First-principles data

## AuNi (space group No. 221)
GGA-PBEsol results
unit cell volume (Z = 1): 27.24 Å³

## hexagonal La2O3 (space group P-3m1)
PET-MAD-S 1.6 (machine-learned potential) results
volume of the unit cell: 81.47 Å³
number of atoms in the cell: 5
volume per atom: 16.29 Å³

## Bi<sub>3</sub>IrMn (space group No. 65)
r²SCAN results
volume of the conventional unit cell: 520.5 Å³
number of atoms in the cell: 20

## MoPt<sub>3</sub> (space group No. 139)
MACE-MPA-0 (machine-learned potential) results
volume of the conventional unit cell: 123.2 Å³
number of formula units Z: 2
volume per atom: 15.40 Å³

## CoNiPt<sub>2</sub> (space group No. 47)
GGA-PBEsol results
volume of the conventional unit cell (4 atoms): 51.49 Å³
volume per atom: 12.87 Å³

## Ag<sub>8</sub>O<sub>27</sub>Ru<sub>8</sub> (space group No. 1)
r²SCAN results
conventional cell volume (43 atoms): 504.0 Å³

## Ca3Sn2Se5 (space group R-3m)
r2SCAN+rVV10 results
cell volume (hexagonal axes, Z = 3): 793.8 Å³
volume per atom: 26.46 Å³

## tungsten(VI) oxide (space group No. 113)
GGA-PBE results
cell volume V (16 atoms): 229.6 Å³

## MgRu<sub>2</sub>Se<sub>5</sub> (space group No. 36)
r2SCAN+rVV10 results
volume of the conventional unit cell: 3021 Å³
number of formula units Z: 20

## Al<sub>2</sub>CoY (space group No. 63)
GGA-PBEsol results
unit cell volume (Z = 4): 275.2 Å³

## Al<sub>3</sub>Ni<sub>4</sub>Zn (space group No. 123)
GGA-PBEsol results
unit cell volume: 93.42 Å³
number of atoms in the cell: 8

## ZrNbC2 (space group P63/mmc)
GGA-PBEsol results
conventional cell volume (Z = 2): 94.24 Å³

## Cs2TiO2F2 (space group Fmm2)
r2SCAN+rVV10 results
unit-cell volume (28 atoms): 502.6 Å³
volume per atom: 17.95 Å³

## F<sub>12</sub>K<sub>5</sub>Ti<sub>2</sub> (space group No. 1)
r2SCAN+U results
volume of the conventional unit cell: 338.6 Å³
number of formula units Z: 1

## Pd<sub>4</sub>Sn (space group No. 65)
r2SCAN+rVV10 results
unit cell volume: 171.5 Å³
number of formula units Z: 2
volume per atom: 17.15 Å³

## hexagonal potassium bismuthide (space group No. 194)
HSE results
unit cell volume: 364.7 Å³
number of atoms in the cell: 8

## Rh4Be3Si (space group Im-3m)
r²SCAN results
cell volume: 176.6 Å³
number of atoms in the cell: 16
volume per atom: 11.04 Å³

## IrNdSb (space group No. 109)
GGA-PBEsol results
unit cell volume: 281.3 Å³
number of atoms in the cell: 12

## magnesium aluminate (space group No. 160)
SevenNet-0 (machine-learned potential) results
unit cell volume (hexagonal axes): 407.2 Å³
number of formula units Z: 6

## BaPd<sub>2</sub>Sn (space group No. 62)
r²SCAN results
unit cell volume (16 atoms): 389.8 Å³

## Bi<sub>3</sub>Mg<sub>2</sub>Sr<sub>2</sub> (space group No. 12)
r2SCAN+rVV10 results
unit cell volume (Z = 4): 917.3 Å³

## ordered NbWSe<sub>3.5</sub>Te<sub>0.5</sub> (space group No. 8)
LDA results
volume of the conventional unit cell: 501.0 Å³
number of atoms in the cell: 24
volume per atom: 20.88 Å³

## PtTe<sub>2</sub>Ti (space group No. 156)
r2SCAN+rVV10 results
unit cell volume (4 atoms): 104.1 Å³
volume per atom: 26.02 Å³

## BN<sub>6</sub>Sc<sub>2</sub>Y<sub>3</sub> (space group No. 156)
GGA-PBE results
volume of the conventional unit cell: 145.0 Å³
number of atoms in the cell: 12

## Mo<sub>2</sub>S<sub>6</sub>Ti (space group No. 12)
rev-vdW-DF2 results
unit cell volume (Z = 2): 325.3 Å³

## Au2Te2Se (space group C2/m)
BEEF-vdW results
remark: doubtful: the cells may differ in a second way, such as a distortion that only some of them made, so their differences needn't come from the stated change
volume of the conventional unit cell (10 atoms): 250.5 Å³

## SrPb2Te3 (space group P-3m1)
GGA-PBEsol results
unit-cell volume (6 atoms): 207.2 Å³
volume per atom: 34.54 Å³

## CoRh<sub>4</sub>Ti<sub>5</sub> (space group No. 123)
GGA-PBEsol results
volume of the unit cell: 140.5 Å³
number of atoms in the cell: 10
volume per atom: 14.05 Å³

## BiFeO3 (space group Pm)
HSEsol results
remark: not the ground state
cell volume: 66.23 Å³
number of atoms in the cell: 5
volume per atom: 13.25 Å³

## CaO4 (space group P2/m)
rev-vdW-DF2 results
unit cell volume: 63.58 Å³
number of formula units Z: 1

## MgHgBeS3 (space group P3m1)
GGA-PBEsol results
conventional cell volume: 245.7 Å³
number of atoms in the cell: 12
volume per atom: 20.48 Å³

## PdSe<sub>3</sub>SnTe (space group No. 4)
r²SCAN results
cell volume (12 atoms): 320.6 Å³